First-principles data

With r2SCAN, we obtain for HfTiB3 [Cmcm] a field gradient Vzz (Hf) of -12.8 ×10²¹ V/m², a field gradient's asymmetry (Hf) of 0.77, a quadrupole coupling size (Hf) of 1043 MHz, a highest NQR line (Hf) of 209 MHz, a field gradient Vzz (Ti) of 2.36 ×10²¹ V/m² and a field gradient's asymmetry (Ti) of 0.65. With r2SCAN, we obtain for BiRhSb [No. 14] a field gradient Vzz (Sb) of -20.8 ×10²¹ V/m², a field gradient's asymmetry (Sb) of 0.57, a quadrupole coupling size (Sb) of 273 MHz and a highest NQR line (Sb) of 77.7 MHz. Calculations on BaO₈PuV₂ [No. 12] with r2SCAN+U yield a field gradient Vzz (Ba) of -14.7 ×10²¹ V/m², a field gradient's asymmetry (Ba) of 0.25, a quadrupole coupling size (Ba) of 84.0 MHz, a highest NQR line (Ba) of 42.4 MHz, a field gradient Vzz (V) of 2.51 ×10²¹ V/m² and a field gradient's asymmetry (V) of 0.78. With r2SCAN, we obtain for C₂NiSc [No. 129] a field gradient Vzz (Sc) of -0.63 ×10²¹ V/m², a field gradient's asymmetry (Sc) of 0.00, a quadrupole coupling size (Sc) of 3.34 MHz, a highest NQR line (Sc) of 0.715 MHz, a field gradient Vzz (Ni) of 0.92 ×10²¹ V/m² and a field gradient's asymmetry (Ni) of 0.00. With r2SCAN, we obtain for HfMgO₃ [No. 161] a field gradient Vzz (Mg) of 0.70 ×10²¹ V/m², a field gradient's asymmetry (Mg) of 0.00, a quadrupole coupling size (Mg) of 3.37 MHz, a highest NQR line (Mg) of 1.01 MHz, a field gradient Vzz (Hf) of 9.97 ×10²¹ V/m² and a field gradient's asymmetry (Hf) of 0.00. With r2SCAN, we obtain for As₃MgRh₄Y₂ [No. 115] a field gradient Vzz (Y) of 4.02 ×10²¹ V/m², a field gradient's asymmetry (Y) of 0.59, a field gradient Vzz (Mg) of -1.07 ×10²¹ V/m², a field gradient's asymmetry (Mg) of 0.00, a quadrupole coupling size (Mg) of 5.16 MHz and a highest NQR line (Mg) of 1.55 MHz. With r2SCAN, we obtain for GaPt₂Sc [No. 63] a field gradient Vzz (Sc) of 2.17 ×10²¹ V/m², a field gradient's asymmetry (Sc) of 0.53, a quadrupole coupling size (Sc) of 11.5 MHz, a highest NQR line (Sc) of 2.40 MHz, a field gradient Vzz (Ga) of 4.16 ×10²¹ V/m² and a field gradient's asymmetry (Ga) of 0.48. With r2SCAN, we obtain for Ni₆TaZn₅ [No. 65] a field gradient Vzz (Ta) of 9.99 ×10²¹ V/m², a field gradient's asymmetry (Ta) of 0.37, a quadrupole coupling size (Ta) of 766 MHz and a highest NQR line (Ta) of 162 MHz. With r2SCAN+rVV10, we obtain for C₆H₆ClN₅ [No. 4] a field gradient Vzz (Cl) of -3.70 ×10²¹ V/m², a field gradient's asymmetry (Cl) of 0.50, a quadrupole coupling size (Cl) of 7.31 MHz and a highest NQR line (Cl) of 3.80 MHz. Calculations on B₂BaRh₂ [No. 139] with r2SCAN yield a field gradient Vzz (B) of 1.03 ×10²¹ V/m², a field gradient's asymmetry (B) of 0.00, a quadrupole coupling size (B) of 1.01 MHz and a highest NQR line (B) of 0.505 MHz. With r2SCAN, we obtain for CrIr₆Rh [No. 123] a field gradient Vzz (Cr) of -0.84 ×10²¹ V/m², a field gradient's asymmetry (Cr) of 0.00, a quadrupole coupling size (Cr) of 3.05 MHz, a highest NQR line (Cr) of 1.53 MHz, a field gradient Vzz (Rh) of 0.63 ×10²¹ V/m² and a field gradient's asymmetry (Rh) of 0.00. Calculations on AgBiCa [No. 186] with r2SCAN+rVV10 yield a field gradient Vzz (Bi) of 2.91 ×10²¹ V/m², a field gradient's asymmetry (Bi) of 0.00, a quadrupole coupling size (Bi) of 29.7 MHz and a highest NQR line (Bi) of 4.96 MHz. With r2SCAN, we obtain for BCsNa₂O₁₁P₂Y₂ [No. 63] a field gradient Vzz (Cs) of 5.11 ×10²¹ V/m², a field gradient's asymmetry (Cs) of 0.36, a quadrupole coupling size (Cs) of 0.424 MHz, a highest NQR line (Cs) of 0.090 MHz, a field gradient Vzz (Na) of 1.92 ×10²¹ V/m² and a field gradient's asymmetry (Na) of 0.48. Calculations on Al₄Ca₂GaZn₃ [No. 115] with r2SCAN yield a field gradient Vzz (Ca) of 1.21 ×10²¹ V/m², a field gradient's asymmetry (Ca) of 0.34, a quadrupole coupling size (Ca) of 1.20 MHz, a highest NQR line (Ca) of 0.254 MHz, a field gradient Vzz (Ga) of -4.60 ×10²¹ V/m² and a field gradient's asymmetry (Ga) of 0.00. With r2SCAN+rVV10, we obtain for Bi₂LaMg [No. 129] a field gradient Vzz (La) of -1.60 ×10²¹ V/m², a field gradient's asymmetry (La) of 0.00, a quadrupole coupling size (La) of 7.95 MHz, a highest NQR line (La) of 1.70 MHz, a field gradient Vzz (Mg) of -0.13 ×10²¹ V/m² and a field gradient's asymmetry (Mg) of 0.00. With r2SCAN, we obtain for LuPd₂Th [No. 38] a field gradient Vzz (Lu) of -3.06 ×10²¹ V/m², a field gradient's asymmetry (Lu) of 0.74, a quadrupole coupling size (Lu) of 259 MHz, a highest NQR line (Lu) of 52.2 MHz, a field gradient Vzz (Th) of -15.1 ×10²¹ V/m² and a field gradient's asymmetry (Th) of 0.54. With r2SCAN, we obtain for MoO₆U [No. 14] a field gradient Vzz (U) of 88.5 ×10²¹ V/m², a field gradient's asymmetry (U) of 0.25, a field gradient Vzz (Mo) of 5.65 ×10²¹ V/m², a field gradient's asymmetry (Mo) of 0.13, a quadrupole coupling size (Mo) of 3.01 MHz and a highest NQR line (Mo) of 0.899 MHz. Calculations on Au₃In₂Sn₂ [No. 12] with r2SCAN yield a field gradient Vzz (In) of 6.57 ×10²¹ V/m², a field gradient's asymmetry (In) of 0.34, a quadrupole coupling size (In) of 123 MHz, a highest NQR line (In) of 20.3 MHz, a field gradient Vzz (Sn) of -12.9 ×10²¹ V/m² and a field gradient's asymmetry (Sn) of 0.79. With r2SCAN+rVV10, we obtain for Cl₆LiTl₃ [No. 14] a field gradient Vzz (Li) of 0.016 ×10²¹ V/m², a field gradient's asymmetry (Li) of 0.60, a quadrupole coupling size (Li) of 0.016 MHz and a highest NQR line (Li) of 0.008 MHz. Calculations on Y2Pd5Pt [Pbam] with r2SCAN yield a field gradient Vzz (Y) of 0.78 ×10²¹ V/m² and a field gradient's asymmetry (Y) of 0.01. Calculations on Au₄GaZn₃ [No. 139] with r2SCAN yield a field gradient Vzz (Ga) of 0.55 ×10²¹ V/m², a field gradient's asymmetry (Ga) of 0.00, a quadrupole coupling size (Ga) of 2.27 MHz and a highest NQR line (Ga) of 1.14 MHz. With r2SCAN, we obtain for Bi₄F₁₃Tl [No. 82] a field gradient Vzz (Tl) of -11.6 ×10²¹ V/m², a field gradient's asymmetry (Tl) of 0.00, a field gradient Vzz (Bi) of -28.9 ×10²¹ V/m², a field gradient's asymmetry (Bi) of 0.33, a quadrupole coupling size (Bi) of 295 MHz and a highest NQR line (Bi) of 48.7 MHz. With r2SCAN, we obtain for AgIn₂Zn [No. 38] a field gradient Vzz (Ag) of 4.98 ×10²¹ V/m², a field gradient's asymmetry (Ag) of 0.26, a field gradient Vzz (Zn) of 3.94 ×10²¹ V/m², a field gradient's asymmetry (Zn) of 0.06, a quadrupole coupling size (Zn) of 11.6 MHz and a highest NQR line (Zn) of 3.48 MHz. Calculations on Ga2Al [Cmmm] with r2SCAN yield a field gradient Vzz (Al) of -0.10 ×10²¹ V/m², a field gradient's asymmetry (Al) of 0.68, a quadrupole coupling size (Al) of 0.341 MHz and a highest NQR line (Al) of 0.095 MHz. Calculations on FeIn₈Y₂ [No. 123] with r2SCAN yield a field gradient Vzz (Y) of -0.13 ×10²¹ V/m² and a field gradient's asymmetry (Y) of 0.00. Calculations on Ag2Mg(SeO3)2 [C2/m] with r2SCAN yield a field gradient Vzz (Ag) of -5.80 ×10²¹ V/m², a field gradient's asymmetry (Ag) of 0.19, a field gradient Vzz (Mg) of -0.83 ×10²¹ V/m², a field gradient's asymmetry (Mg) of 0.86, a quadrupole coupling size (Mg) of 4.00 MHz and a highest NQR line (Mg) of 1.08 MHz. Calculations on CoFeP [No. 62] with r2SCAN yield a field gradient Vzz (P) of -2.32 ×10²¹ V/m² and a field gradient's asymmetry (P) of 0.27. Calculations on Ag₂BiO₆Te [No. 148] with r2SCAN yield a field gradient Vzz (Te) of -0.35 ×10²¹ V/m², a field gradient's asymmetry (Te) of 0.00, a field gradient Vzz (O) of 11.9 ×10²¹ V/m², a field gradient's asymmetry (O) of 0.67, a quadrupole coupling size (O) of 7.34 MHz and a highest NQR line (O) of 2.05 MHz. Calculations on Sr2IrPdN [P4/mmm] with r2SCAN yield a field gradient Vzz (Sr) of -7.63 ×10²¹ V/m², a field gradient's asymmetry (Sr) of 0.01, a quadrupole coupling size (Sr) of 56.3 MHz, a highest NQR line (Sr) of 9.38 MHz, a field gradient Vzz (N) of -4.59 ×10²¹ V/m² and a field gradient's asymmetry (N) of 0.00. With r2SCAN, we obtain for AsCo₂PPd₂ [No. 99] a field gradient Vzz (Co) of -1.24 ×10²¹ V/m², a field gradient's asymmetry (Co) of 0.61, a quadrupole coupling size (Co) of 12.6 MHz, a highest NQR line (Co) of 2.60 MHz, a field gradient Vzz (As) of -5.19 ×10²¹ V/m² and a field gradient's asymmetry (As) of 0.00. With r2SCAN+U, we obtain for MgCr3(SO4)3(SeO4)3 [P1] a field gradient Vzz (Mg) of 0.65 ×10²¹ V/m², a field gradient's asymmetry (Mg) of 0.96, a quadrupole coupling size (Mg) of 3.11 MHz and a highest NQR line (Mg) of 0.828 MHz. With r2SCAN, we obtain for AsSeTh [No. 129] a field gradient Vzz (Th) of -7.60 ×10²¹ V/m², a field gradient's asymmetry (Th) of 0.00, a quadrupole coupling size (Th) of 572 MHz, a highest NQR line (Th) of 172 MHz, a field gradient Vzz (As) of -20.2 ×10²¹ V/m² and a field gradient's asymmetry (As) of 0.00.